Simulation summary

Formula  Space group  System  Theory  Remark  Result
Mo4Ni2C  Fd-3m  -  DFT (r2SCAN)  -  rms displacement along one axis at 298 K (Mo) 0.060 Å; rms displacement along one axis at 298 K (Ni) 0.065 Å; rms displacement along one axis at 298 K (C) 0.065 Å
YZrGe  P4/nmm  -  DFT (r2SCAN)  -  states at the Fermi level per eV per atom of its element (Y 4d) 0.74; states at the Fermi level per eV per atom of its element (Zr 4d) 0.96; states at the Fermi level per eV per atom of its element (Ge 4s) 0.007; states at the Fermi level per eV per atom of its element (Ge 4p) 0.18
Sr5Al2As6  Pbam  -  r²SCAN+rVV10  -  rms displacement along one axis at 298 K (Sr) 0.098 Å; rms displacement along one axis at 298 K (Al) 0.095 Å; rms displacement along one axis at 298 K (As) 0.091 Å
Sc5Co2PdIn2  P4/mbm  -  DFT (r2SCAN)  -  electrons per atom (filled shells, Sc 3d) 1.9; band centre from the Fermi level (filled shells, Sc 3d) -1.87 eV; electrons per atom (filled shells, Co 3d) 8.0; band centre from the Fermi level (filled shells, Co 3d) -1.82 eV; electrons per atom (filled shells, Pd 4d) 9.3; band centre from the Fermi level (filled shells, Pd 4d) -3.69 eV
C3H3O3F4  C2/c  -  r²SCAN+rVV10  -  nearest neighbours (H–O) 0.97 Å; nearest neighbours (C–O) 1.23 Å; nearest neighbours (C–F) 1.34 Å
Hf2RhZn  P4/mmm  -  DFT (r2SCAN)  -  colour CIELAB (L*) 77; colour CIELAB (a*) -1; colour CIELAB (b*) 8; colour CIELAB (C*) 8
Ta2Au  I4/mmm  -  DFT (r2SCAN)  -  plasma frequency 6.15 eV; rms Fermi velocity 6.94 ×10⁵ m/s; resistivity times mean free path 9.50 ×10⁻¹⁶ Ω m²; lowest plasma frequency 5.34 eV; highest plasma frequency 6.51 eV; resistivity times mean free path along best axis 8.03 ×10⁻¹⁶ Ω m²
CrSbF10  P21/c  -  r²SCAN+U+rVV10  -  energy above hull 0.0 meV/atom; density 3.91 g/cm³; formation energy with spin-orbit coupling -2.365 eV/atom
melt-quenched amorphous SnO2-ZnO-Al2O3 (molar ratio 59:31.7:9.3)  -  -  r²SCAN with HSE06's shift  a learned potential made the glass  computed Tauc gap 2.621 eV; refractive index at 633 nm 1.996
Ag2SbAlSe4  I-4  -  BEEF-vdW  -  energy of formation -0.34 eV per atom
Ca2PbCoCl8  P2/m  -  r²SCAN+U+rVV10  -  energy above hull 57 meV/atom; density 3.31 g/cm³; formation energy with spin-orbit coupling -1.896 eV/atom
NiSO4  Pmn2_1  T/K = 600  r²SCAN+U  -  lattice thermal conductivity (a) 3.2 W/(m K); lattice thermal conductivity (b) 3.1 W/(m K); lattice thermal conductivity (c) 3.4 W/(m K)
InF3  R-3c  self-trapped electron  DFT (r2SCAN)  no self-trapped carrier was found  trapping energy 0.00 eV
MgSnS2  Pmmm  -  PET-OMat-S (machine-learned potential)  -  lowest optical phonon at the zone centre (negative if imaginary) -64.84 cm⁻¹
GaAlN2  R3m  +1% uniaxial strain along [11-20], other dimensions held  DFT-LDA  -  computed band gap 2.75 eV
I4/mmm Tb2O2Te(103) on R3m GeTe(11-20)  -  -  r²SCAN+rVV10 with HSE06 band edges  4f levels left out  valence offset (film less substrate) -0.662 eV; conduction offset (film less substrate) 0.397 eV